Simulation summary

Formula & Space group & Method & Mean interband ε2 from 800 to 2500 nm \\
\hline
Ba3Pd7Ga2 & R-3m & r²SCAN & 27 \\
orthorhombic AgPdPtSc & Pmmm & r²SCAN & 26 \\
tetragonal BiLa$_2$Rh$_5$Zn$_2$ & P4/mbm & r²SCAN & 27 \\
orthorhombic Ir$_5$NbTi$_2$ & Pbam & r²SCAN & 50 \\
tetragonal CrFe$_2$V$_3$ & P4/mmm & r²SCAN & 33 \\
orthorhombic Al$_5$Cu$_2$Y & Immm & r²SCAN & 37 \\
tetragonal Ga$_3$Pd$_{12}$Sn & P4/mmm & r²SCAN & 28 \\
monoclinic C$_3$Nb$_2$Si$_3$V$_4$ & C2/c & r²SCAN & 42 \\
trigonal Ge$_2$LaLiZn$_2$ & P$\bar{3}$m1 & r²SCAN & 21 \\
Sc8P4Se3 & C2/m & r²SCAN & 17 \\
Sr2Au3AlSn4 & P-4m2 & r²SCAN & 19 \\
trigonal Cu$_2$Ge$_2$MgY & P$\bar{3}$m1 & r²SCAN & 15 \\